Q: What does r2SCAN+U give for Cs2V4O9 [I-42d, tetragonal]?
A: The theoretical direct band gap is 2.22 eV.

Task: estimate the DFT (r2SCAN) result for PbGe4O9 [C2].
Answer: theoretical direct band gap 4.46 eV and theoretical band gap with SOC 3.96 eV

Q: What does hybrid DFT (HSE06) give for Li4VO4F [P2_1, monoclinic]?
A: The theoretical direct band gap is 5.88 eV.

Q: What does hybrid DFT (HSE06) give for Sm2Be2GeO7 [P-42_1m, tetragonal] (remark: 4f levels left out)?
A: The theoretical direct band gap is 6.34 eV.

Q: What does hybrid DFT (HSE06) give for Cs2CaCrI6 [C2/m, monoclinic]?
A: The theoretical direct band gap is 2.45 eV and the theoretical band gap with SOC is 2.33 eV.

Q: What does DFT (r2SCAN) give for IrSn3S [C2/c]?
A: The theoretical direct band gap is 0.21 eV and the theoretical band gap with SOC is 0.29 eV.

Q: What does hybrid DFT (HSE06) give for ZnTiW(PO4)3 [R3c, rhombohedral]?
A: The theoretical direct band gap is 0.52 eV.

Q: What does hybrid DFT (HSE06) give for Na5NpTe4 [Immm, orthorhombic]?
A: The theoretical direct band gap is 2.54 eV.

Q: What does hybrid DFT (HSE06) give for SnS [P2_12_12_1, orthorhombic]?
A: The theoretical direct band gap is 1.87 eV, the theoretical band gap with SOC is 1.71 eV and the theoretical lowest direct energy gap with spin–orbit effects is 1.80 eV.
Experiment gives SnS (orthorhombic, Pnma) a smallest direct gap of 1.3 eV (bulk) and a band gap of 1.1 eV (approximate).

Task: estimate the hybrid DFT (HSE06) result for Ba2Y2O5 [P4/mmm, tetragonal].
Answer: theoretical direct band gap 3.54 eV and theoretical band gap with SOC 3.54 eV

Q: What does r2SCAN+U+rVV10 give for FePdSbO5 [Cc, monoclinic]?
A: The theoretical direct band gap is 1.06 eV.

Task: estimate the hybrid DFT (HSE06) result for Al6MoO12 [R-3, rhombohedral].
Answer: theoretical direct band gap 3.70 eV, density 4.46 g cm⁻³ and decomposition energy ΔEd (compound minus competing phases) 79 meV per atom

Q: What does an optimally tuned hybrid give for NdVO4 [I41/amd] (on the r2SCAN structure) (remark: 4f levels left out)?
A: The theoretical direct band gap is 5.20 eV.
In experiments on NdVO4 (I41/amd), the optical gap is 3.72 eV (zircon, single crystal, 298 K, direct, from Urbach-edge fit, optical absorption).

Q: What does hybrid DFT (HSE06) give for KNbSi2O7 [P4bm]?
A: The theoretical direct band gap is 5.43 eV, the density is 3.18 g cm⁻³ and the decomposition energy ΔEd (compound minus competing phases) is -18 meV per atom.

Task: estimate the DFT (r2SCAN) result for Zn2ZrF8 [C2/m, monoclinic].
Answer: theoretical direct band gap 5.64 eV

Task: estimate the hybrid DFT (HSE06) result for Sr2ZnN2 [I4/mmm, tetragonal].
Answer: theoretical direct band gap 1.67 eV and theoretical band gap with SOC 1.64 eV